{"formula": "lead magnesium oxide PbMgO3", "sg": "R3c, no. 161", "xc": "r²SCAN", "unit-cell volume (hexagonal axes, Z = 6) [Å³]": 361.8}
{"formula": "cesium thallium silver iodide CsTlAg2I4", "sg": "I222, no. 23", "xc": "r2SCAN+rVV10", "conventional cell volume (16 atoms) [Å³]": 645.4, "volume per atom [Å³]": 40.34}
{"formula": "luzonite AlGa3As4", "sg": "P-43m", "xc": "PBEsol", "cell volume [Å³]": 182.0, "number of formula units Z": 1}
{"formula": "copper fluoride CuF3", "sg": "R-3c, no. 167", "xc": "LDA", "volume of the conventional unit cell (hexagonal axes, 24 atoms) [Å³]": 260.2}
{"formula": "Sn13Te10S3", "sg": "R3", "xc": "r2SCAN+rVV10", "conventional cell volume (hexagonal axes, Z = 3) [Å³]": 2378}
{"formula": "K2MgO2", "sg": "Ibam", "xc": "r²SCAN", "cell volume V [Å³]": 336.8, "number of formula units Z": 4}
{"formula": "Cs2La2OSe3", "sg": "P3m1", "xc": "PBEsol", "cell volume (Z = 1) [Å³]": 242.3}
{"formula": "ThOTe", "sg": "P4/nmm, no. 129", "xc": "r2SCAN+rVV10", "conventional cell volume (Z = 2) [Å³]": 130.3}
{"formula": "CsRb2LiW2O8", "sg": "P-3m1, no. 164", "xc": "r²SCAN", "unit cell volume [Å³]": 255.5, "number of formula units Z": 1}
{"formula": "gallium aluminum nitride GaAlN2", "sg": "P4/mmm, no. 123", "xc": "PBEsol", "cell volume [Å³]": 35.50, "number of formula units Z": 1}
{"formula": "C10H15LiO2S", "sg": "P-1", "xc": "r2SCAN+rVV10", "volume of the conventional unit cell [Å³]": 522.0, "number of atoms in the cell": 58, "volume per atom [Å³]": 9.000}
{"formula": "LaMg4In2 intermetallic", "sg": "P42/mnm, no. 136", "xc": "r²SCAN", "conventional cell volume (14 atoms) [Å³]": 355.7}
{"formula": "BaCa3F4Cl4", "sg": "I4mm, no. 107", "xc": "PET-MAD-S 1.6 (machine-learned potential)", "unit cell volume [Å³]": 455.7, "number of atoms in the cell": 24}
{"formula": "Li3Cu5O4", "sg": "C2", "xc": "PBEsol", "unit cell volume [Å³]": 296.3, "number of atoms in the cell": 24}
{"formula": "Sc4BP2", "sg": "I4/mmm, no. 139", "xc": "PET-OMAD-S (machine-learned potential)", "cell volume [Å³]": 253.7, "number of formula units Z": 2}
{"formula": "MnP-type NiGe", "xc": "r²SCAN", "volume of the unit cell (8 atoms) [Å³]": 106.3, "volume per atom [Å³]": 13.29}
{"formula": "orthorhombic CdTiO3", "sg": "Pnma, no. 62", "xc": "r2SCANh", "unit cell volume [Å³]": 217.8, "number of formula units Z": 4}
{"formula": "titanium sulfide TiS2", "sg": "P42/mnm, no. 136", "xc": "HISS", "cell volume (Z = 2) [Å³]": 115.6}
{"formula": "MgAg2TeSe4", "sg": "Imma", "xc": "r²SCAN", "unit-cell volume (Z = 4) [Å³]": 716.3}
{"formula": "BaNiZn intermetallic", "sg": "Pnma, no. 62", "xc": "PBE", "unit-cell volume [Å³]": 292.2, "number of formula units Z": 4}
{"formula": "Pd2Zn5 intermetallic", "sg": "P4/mbm, no. 127", "xc": "PBEsol", "unit cell volume (Z = 2) [Å³]": 205.4}
{"formula": "TaMoPt2Al4", "sg": "Pmmm", "xc": "HSEsol", "volume of the unit cell (8 atoms) [Å³]": 119.4}
{"formula": "ZrAuGa", "sg": "P-6m2", "xc": "PBEsol", "cell volume (6 atoms) [Å³]": 108.4, "volume per atom [Å³]": 18.07}
{"formula": "Hg3ZnSe2Te2", "sg": "P3m1, no. 156", "xc": "WC", "unit cell volume [Å³]": 240.6, "number of formula units Z": 1}
{"formula": "gallium aluminum antimonide Ga3Al4Sb7", "sg": "R3m, no. 160", "xc": "r²SCAN", "cell volume (hexagonal axes) [Å³]": 1227, "number of formula units Z": 3}
{"formula": "Sn4Te3Se", "sg": "Pm-3m, no. 221", "xc": "PET-OMAD-S (machine-learned potential)", "unit cell volume [Å³]": 239.7, "number of atoms in the cell": 8}
{"formula": "HgCd2S2Se", "sg": "R3m, no. 160", "xc": "PET-OMAD-S (machine-learned potential)", "conventional cell volume (hexagonal axes) [Å³]": 468.6, "number of atoms in the cell": 18, "volume per atom [Å³]": 26.03}
{"formula": "Ho4Ni10Ga21 intermetallic", "sg": "C2/m, no. 12", "xc": "r²SCAN", "conventional cell volume (Z = 2) [Å³]": 1049}
{"formula": "cesium thallium chloride CsTlCl3", "sg": "Fm-3m, no. 225", "xc": "PBEsol", "conventional cell volume (40 atoms) [Å³]": 1341}
{"formula": "sulvanite Cu3NbTe4", "sg": "P-43m", "xc": "r²SCAN", "volume of the unit cell [Å³]": 211.6, "number of formula units Z": 1, "volume per atom [Å³]": 26.45}
{"formula": "YbAuIn", "sg": "P-62m", "xc": "r²SCAN", "unit cell volume (Z = 3) [Å³]": 207.1}
{"formula": "CoCu4Si3", "sg": "P-31m", "xc": "PBE", "unit cell volume [Å³]": 199.7, "number of formula units Z": 2}